Simulation summary

formula & space group & method & result \\
\hline
Li$_6$Ni$_{13}$O$_{32}$Si$_6$ & P$\bar{1}$ & r2SCAN+U & cell volume (Z = 1) 511.9 Å³ \\
YCo5 & P6/mmm & PBEsol & cell volume 78.57 Å³; number of atoms in the cell 6; volume per atom 13.10 Å³ \\
AsGa$_5$P$_4$ & I$\bar{4}$m2 & PBE & cell volume 427.0 Å³; number of formula units Z 2 \\
LiNbO$_3$ & P4mm & PBEsol & cell volume 62.12 Å³; number of atoms in the cell 5 \\
ZnAl2SnN4 & Cm & r2SCAN & cell volume 379.4 Å³; number of formula units Z 4 \\
AgLaSe$_8$W$_2$ & I$\bar{4}$ & PET-OMat-S (machine-learned potential) & cell volume 664.8 Å³; number of atoms in the cell 24; volume per atom 27.70 Å³ \\
Fe$_2$LaO$_6$Sr & Cm & r2SCAN+U & cell volume (Z = 2) 236.2 Å³ \\
As$_2$Cl$_{12}$Cs$_4$Mg & R$\bar{3}$m & PBEsol & cell volume (hexagonal axes, 57 atoms) 1641 Å³; volume per atom 28.79 Å³ \\
Ta3MoN2 & P3m1 & r2SCAN & cell volume (6 atoms) 78.54 Å³ \\
AsH$_2$KO$_4$ & Fdd2 & r2SCAN+rVV10 & cell volume (Z = 8) 810.2 Å³ \\
AuNb$_3$ & P4/mmm & PBEsol & cell volume (Z = 1) 69.57 Å³; volume per atom 17.39 Å³ \\
Fe2NiBe4Si2 & Fddd & r2SCAN & cell volume (72 atoms) 670.3 Å³ \\
MnCoGe2 & Pmmm & r2SCAN & cell volume (24 atoms) 347.8 Å³; volume per atom 14.49 Å³ \\
Te$_8$Ti$_3$W & Imm2 & optB88-vdW & cell volume 686.2 Å³; number of formula units Z 2 \\
AlCsHP & P6$_3$mc & r2SCAN & cell volume (8 atoms) 187.8 Å³ \\
CuF$_6$FeRb & P1 & r2SCAN & cell volume (Z = 2) 277.2 Å³ \\
Lu$_2$S$_7$Zr$_2$ & Fd$\bar{3}$m & SevenNet-l3i5 (machine-learned potential) & cell volume 2041 Å³; number of atoms in the cell 88 \\
In$_2$O$_4$Zn & R3m & r2SCAN+D4 & cell volume (hexagonal axes) 272.0 Å³; number of atoms in the cell 21; volume per atom 12.95 Å³ \\
TiHf2NbO8 & Cmm2 & PET-OMat-S (machine-learned potential) & cell volume 290.9 Å³; number of atoms in the cell 24; volume per atom 12.12 Å³ \\
Ca$_5$Pd$_2$Rh & Pbam & r2SCAN & cell volume 411.0 Å³; number of atoms in the cell 16; volume per atom 25.69 Å³ \\
B$_7$Bi$_3$P$_2$Sb$_2$ & R3m & GAM & cell volume (hexagonal axes) 726.5 Å³; number of atoms in the cell 42; volume per atom 17.30 Å³ \\
AgCuPt$_2$ & P4/mmm & MACE-MPA-0 (machine-learned potential) & cell volume 61.00 Å³; number of atoms in the cell 4 \\
La$_3$Ni & Cmcm & r2SCAN & cell volume (Z = 4) 494.2 Å³ \\
As$_2$In$_5$P$_2$Sb & R3m & PET-OMAD-S (machine-learned potential) & cell volume (hexagonal axes) 847.4 Å³; number of atoms in the cell 30 \\
InLaOSe$_2$ & Aem2 & TM & cell volume (Z = 4) 453.0 Å³ \\
LiNb$_6$O$_{12}$ & C2/c & r2SCANh & cell volume (Z = 8) 1710 Å³ \\
NbWCuAl3 & R3m & PET-OMAD-S (machine-learned potential) & cell volume (hexagonal axes, Z = 3) 257.4 Å³ \\
B$_2$CaMnO$_6$ & R$\bar{3}$ & r2SCAN+U & cell volume (hexagonal axes) 301.5 Å³; number of formula units Z 3 \\
Rb3Al2GaBi3H3 & R3 & HSE06 & cell volume (hexagonal axes) 1019 Å³; number of formula units Z 3 \\
Al$_2$RhRu$_2$Ti & Cmmm & PBEsol & cell volume (12 atoms) 162.0 Å³; volume per atom 13.50 Å³ \\
Br$_2$Yb & Pnnm & PBEsol & cell volume 184.1 Å³; number of atoms in the cell 6; volume per atom 30.69 Å³ \\
InRh$_3$Se$_2$Sn & R$\bar{3}$m & r2SCAN & cell volume (hexagonal axes) 394.4 Å³; number of formula units Z 3 \\